DFT results

Q: What does r2SCAN + SOC give for NbRhSi [Pnma] (remark: The undoped crystal's own electrons and holes change the coefficient by 10 μV/K or more up to 10²¹ per cm³ at 300 K, up to 10²¹ at 600 K and up to 10²¹ at 900 K, and the second set's often at heavier doping and lower temperature too. Those values hang on the overlap, and on giving electrons and holes the same relaxation time. HSE06 gives these bands no gap)?
A: The Seebeck coefficient Sc of the undoped material at 300 K is 11 μV K⁻¹, the Seebeck coefficient Sc of the undoped material at 600 K is 8 μV K⁻¹ and the Seebeck coefficient Sc of the undoped material at 900 K is 1 μV K⁻¹.

Task: estimate the r2SCAN+rVV10 result for Y5SiBi4 [I4/m].
Answer: E_form -1.0 eV/atom

Task: estimate the r2SCAN+U result for Cu3Mo2O9 [P-1].
Answer: E_form -1.4 eV/atom

Q: What does PET-OMat-S (machine-learned potential) give for Sc4WMn5 [P4/mmm]?
A: The E_form is 0.0 eV/atom.

Q: What does r2SCAN+SOC give for a Pb dopant on a Sb site in Sc6SbS4 [P2_1/m] (1 in 4) (remark: doubtful: it includes the strain energy of another functional's geometry)?
A: The substitution energy E_sub is 0.9 eV.

Q: What does r2SCAN+rVV10 give for Nb3PdO8 [Cm]?
A: The atomic volume is 15 Å3/atom.

Q: What does SCAN give for rock-salt VC [Fm-3m]?
A: The average DOS within approximately ±0.4 eV of the Fermi level is 0.536 states/eV per atom.

Task: estimate the r2SCAN+rVV10 result for BaCa5Te6 [C2/m].
Answer: energy above the hull (EAH) 25 meV per atom, cohesive energy (E_coh) 4.29 eV/atom, ρ_calc 4.51 g cm⁻³ and SOC-corrected formation energy -1.924 eV/atom

Q: What does r2SCAN with HSE06 band edges give for a Mo-on-Bi antisite in Bi10Mo3O24 [C2] (site 4c at 0.24 0.48 0.81, in the growth that favours it most) (remark: From another starting structure this defect rearranged the whole cell, so a lower form exists, its energies are upper limits, and its levels may be wrong)?
A: The ΔHf (EF = E_VBM + Eg/2) is 0.01 eV.

Q: What does DFT (r2SCAN) give for ScRuPdAl [F-43m]?
A: The interband contribution to ε2 at 0.5 eV is 82, the interband contribution to ε2 at 0.75 eV is 69, the interband contribution to ε2 at 1 eV is 49, the interband contribution to ε2 at 1.25 eV is 31, the interband contribution to ε2 at 1.5 eV is 20 and the interband contribution to ε2 at 2 eV is 13.

Q: What does DFT (r2SCAN) give for Ni2Pd9Bi [P4/mmm]?
A: The atomic volume is 15 Å3/atom.

Task: estimate the DFT (r2SCAN) result for Pt5Sb2 [Cmcm].
Answer: plasma frequency 3.52 eV, root-mean-square Fermi velocity 4.01 ×10⁵ m/s, resistivity–mean free path product (ρλ) 17.6 ×10⁻¹⁶ Ω m², ħω_p,min 2.80 eV, maximum plasma frequency 4.22 eV and resistivity scaling figure of merit ρλ for the best axis 12.1 ×10⁻¹⁶ Ω m²

Task: estimate the HSE06 + SOC result for Y2ScIn3Se6 [C2/m].
Answer: intrinsic carrier concentration at 600 K 6e+15 per cm³ and intrinsic carrier concentration at 900 K 2.5e+17 per cm³

Task: estimate the DFT (r2SCAN) result for MnPd10 [C2/m].
Answer: magnetic polarization J 0.55 T and spin polarization at the Fermi level -56 %

Task: estimate the PBEsol+DMFT result for beta-Mn-type Mo3Al2C.
Answer: largest long-lived d-shell local moment in the paramagnetic state 0.141 μB and highest instantaneous on-site magnetic moment of the d electrons 1.756 μB

Q: What does r2SCAN+rVV10 give for amorphous Al75Si25 oxide (remark: a learned potential made the glass)?
A: The volumetric mass density is 3.009 g cm⁻³, the modulus of elasticity in tension is 140.572 GPa, the mean coordination of the cations is 4.473, the mean bond distance is 1.774 Å and the per-atom formation energy is -3.127 eV/atom.